Calculated properties

crystal; space group; theory; unit cell volume [Å³]; number of formula units Z
GdAuTe2; C2/m; r2SCAN meta-GGA; 254.0; 2